Within DFT (r2SCAN), MgSi2B12 in Pnma is found to have a b-axis electron effective mass of 0.49 m0, a me*[100] of 0.90 m0 and an electron effective mass me* along the c direction of 1.1 m0. Within r²SCAN+rVV10, Na3Bi2ScTe6 in C2/m is found to have a b-axis electron effective mass of 0.53 m0, a me* at 2° from a of 0.63 m0 and an electron effective mass at 2° from the normal to the ab plane of 5.8 m0. Within DFT (r2SCAN), double perovskite Sr₂ScTaO₆ in P2₁/c is found to have an effective mass of electrons along the ab-plane normal of 0.72 m0, a b-axis electron effective mass of 0.86 m0 and a me*[100] of 0.95 m0. Sr2CuO2Br2 in I4/mmm was studied in r²SCAN+rVV10, where its electron mass m* in the basal (ab) plane equals 0.75 m0. Within r²SCAN+rVV10, K₃Ce₂ErS₆ in C2/m is found to have an electron effective mass at 2° from the normal to the ab plane of 1.2 m0, a me* at 2° from a of 1.6 m0 and a b-axis electron effective mass of 1.7 m0. Within r²SCAN+rVV10, Ba₂N₂Se in C2/c is found to have a b-axis electron effective mass of 0.68 m0, a me* (⊥ bc) of 1.2 m0 and an electron effective mass me* along the c direction of 2.2 m0. CsBrF₄ in Immm was studied in DFT (r2SCAN), where its electron effective mass me* along the c direction equals 4.8 m0, its me*[100] equals 6.2 m0 and its b-axis electron effective mass equals 8.0 m0. Ba₃CoO₄ in C2/c was studied in r²SCAN+U, where its electron effective mass along a direction 24° from [101] equals 4.4 m0, its b-axis electron effective mass equals 4.8 m0 and its electron effective mass along a direction 7° from [101̄] equals 14 m0. Within r²SCAN+U+rVV10, V₃OF₁₁ in P1 is found to have an electron effective mass along a direction 3° from [110] of 9.2 m0 and an electron effective mass along a direction 7° from [11̄0] of 45 m0. Within DFT (r2SCAN), Ag₂HgSiS₄ in I4̄2m is found to have an electron mass m* in the basal (ab) plane of 0.18 m0 and an electron effective mass me* along the c direction of 0.30 m0. Within r²SCAN+rVV10, Sr₃SnS₄ in I4/mmm is found to have an electron mass m* in the basal (ab) plane of 0.16 m0 and an electron effective mass me* along the c direction of 2.4 m0. Within DFT (r2SCAN), Sr2Mg(BO3)2 in C2/m is found to have an electron effective mass at 11° from the normal to the ab plane of 0.44 m0, a b-axis electron effective mass of 0.95 m0 and a me* at 11° from a of 0.96 m0. Within DFT (r2SCAN), CdNiIO6 in P-31c is found to have an electron mass m* in the basal (ab) plane of 6.4 m0 and an electron effective mass me* along the c direction of 13 m0. Within r²SCAN+rVV10, CaEuH₂I₂ in P4mm is found to have an electron mass m* in the basal (ab) plane of 0.58 m0 and an electron effective mass me* along the c direction of 0.43 m0. Within r²SCAN+rVV10, C₁₆H₁₅ClN₄O₂ in P1̄ is found to have an electron effective mass along a direction 11° from [111̄] of 3.1 m0 and an electron effective mass along a direction 18° from [11̄1] of 16 m0. Tl₃Mg₂ZnF₉ in P3̄m1 was studied in DFT (r2SCAN), where its electron mass m* in the basal (ab) plane equals 0.48 m0 and its electron effective mass me* along the c direction equals 0.47 m0. Cs3TlV2Cl9 in C2/m was studied in r²SCAN+U+rVV10, where its electron effective mass along a direction 17° from [101] equals 24 m0. Within DFT (r2SCAN), Rb2K2RuO4 in C2/m is found to have a b-axis electron effective mass of 28 m0 and a me* at 9° from a of 28 m0. Within r²SCAN+rVV10, BeTe in R-3m is found to have an electron mass m* in the basal (ab) plane of 0.27 m0 and an electron effective mass me* along the c direction of 1.7 m0. Within r²SCAN+rVV10, RbCuCl₄ in P2₁/c is found to have an electron mass in a direction 2° away from the perpendicular to the b–c plane of 3.2 m0, a b-axis electron effective mass of 14 m0 and an effective electron mass at 2° to the c direction of 17 m0. Within r²SCAN+rVV10, Sm₆NiBr₁₀ in P1̄ is found to have a me* at 16° from b of 0.45 m0, an electron mass in a direction 18° away from the perpendicular to the b–c plane of 0.68 m0 and an electron effective mass at 12° from the normal to the ab plane of 2.2 m0. Within r²SCAN+rVV10, Mg(SH)Cl in P6₃mc is found to have an electron mass m* in the basal (ab) plane of 0.45 m0 and an electron effective mass me* along the c direction of 0.42 m0. RaTaF₇ in P2₁/m was studied in DFT (r2SCAN), where its effective electron mass at 6° to the c direction equals 10 m0 and its b-axis electron effective mass equals 17 m0. Within r²SCAN+U+rVV10, Fr6Co2O5 in Cm is found to have a b-axis electron effective mass of 0.32 m0, an electron effective mass along a direction 2° from [101] of 0.34 m0 and an electron effective mass along a direction 3° from [101̄] of 0.37 m0.